First-principles data

MnFe7 in Im-3m / r²SCAN / calculated electronic band gap 0.0 eV